First-principles data

## CuGa2Ir2MnV2 (P-4m2)
r²SCAN results
V_zz(V): 1.15 ×10²¹ V/m²
vanadium electric field gradient (EFG) asymmetry parameter: 0.98
magnitude of C_Q(V): 1.45 MHz
max. NQR freq. (V): 0.279 MHz
V_zz(Mn): 0.12 ×10²¹ V/m²
manganese electric field gradient (EFG) asymmetry parameter: 0.00

## K2Ag2NpS4 (C2/m)
r²SCAN results
energy above the hull (EAH): 0.0 meV atom⁻¹
cohesive energy (E_coh): 3.88 eV atom⁻¹
density: 4.99 g/cc
spin-orbit-corrected formation energy per atom: -1.253 eV atom⁻¹